First-principles data

According to DFT-PBE, AlVO3 (space group C2/m) has a cell volume V (20 atoms) of 210.8 Å³. According to DFT-PBEsol, SiGeC2 (space group P-4m2) has a unit-cell volume (4 atoms) of 44.37 Å³ and a volume per atom of 11.09 Å³. According to DFT-HSE06, Pb3Cd2S3Te2 (space group R3m) has a cell volume V (hexagonal axes) of 807.7 Å³ and a number of atoms in the cell of 30. At the SevenNet-0 (machine-learned potential) level, PtNiAl2 (space group Pmn2_1) shows a unit cell volume (8 atoms) of 112.0 Å³. At the r2SCAN+rVV10 level, BaAg2Te2 (space group Pnma) shows a cell volume V (Z = 4) of 595.0 Å³. At the DFT-r2SCAN level, Tb4Ga13 (space group Cmmm) shows a conventional cell volume (Z = 2) of 682.4 Å³ and a volume per atom of 20.07 Å³. At the MACE-MPA-0 (machine-learned potential) level, aluminum orthotantalate (space group P2/c) shows a volume of the conventional unit cell of 124.2 Å³ and a number of formula units Z of 2. At the DFT-r2SCAN level, Hf2Co3Ni (space group R-3m) shows a cell volume (hexagonal axes) of 245.9 Å³, a number of formula units Z of 3 and a volume per atom of 13.66 Å³. At the SevenNet-0+D3(BJ) (machine-learned potential) level, Cd4MgS3Te2 (space group R3m) shows a unit cell volume (hexagonal axes, 30 atoms) of 842.2 Å³. According to DFT (LDA), AgSnBi (space group F-43m) has a unit cell volume (Z = 4) of 309.7 Å³. At the DFT-r2SCAN level, Ti3Mn (space group Fm-3m) shows a volume of the unit cell of 264.2 Å³ and a number of formula units Z of 4. At the PET-OMAD-S (machine-learned potential) level, gold sesquioxide (space group Fdd2) shows a unit-cell volume of 520.3 Å³ and a number of formula units Z of 8. At the vdW-DF3-opt2 level, K2NiF4-type Ba2ZrS4 shows a unit cell volume of 383.9 Å³ and a number of formula units Z of 2. At the DFT-r2SCAN level, NiZn6Al6Ge4P12 (space group I-43m) shows a unit cell volume (58 atoms) of 1161 Å³. According to r2SCAN+rVV10, Fe2GeSi (space group P4/mmm) has a cell volume of 43.32 Å³ and a number of atoms in the cell of 4. At the DFT-r2SCAN level, Mn2GaSi (space group P2_1) shows a cell volume of 106.6 Å³, a number of formula units Z of 2 and a volume per atom of 13.33 Å³. According to DFT-PBE, CeFeCoP2 (space group I-4m2) has a conventional cell volume of 150.2 Å³ and a number of atoms in the cell of 10. At the r2SCAN+rVV10 level, BaZn2P2 (space group I4/mmm) shows a unit-cell volume of 209.4 Å³, a number of formula units Z of 2 and a volume per atom of 20.94 Å³. According to MACE-MPA-0 (machine-learned potential), CsRbNa2SeS (space group Imm2) has a cell volume V of 759.3 Å³ and a number of formula units Z of 4. At the SG4 level, Rb2AuCl (space group R-3m) shows a cell volume V (hexagonal axes, Z = 3) of 468.3 Å³ and a volume per atom of 39.03 Å³. According to DFT (LDA), CsLiB2C14 (space group Pmmm) has a conventional cell volume of 414.7 Å³ and a number of atoms in the cell of 36. According to PET-OMAD-S (machine-learned potential), Pb2ScTaS6 (space group Pmma) has a volume of the conventional unit cell of 443.0 Å³ and a number of atoms in the cell of 20. At the PET-OMat-S (machine-learned potential) level, SrAgSF (space group P4/nmm) shows a volume of the conventional unit cell of 154.5 Å³ and a number of formula units Z of 2. At the DFT-PBEsol level, PdNi12Ag3 (space group P4/mmm) shows a unit-cell volume of 189.1 Å³, a number of formula units Z of 1 and a volume per atom of 11.82 Å³.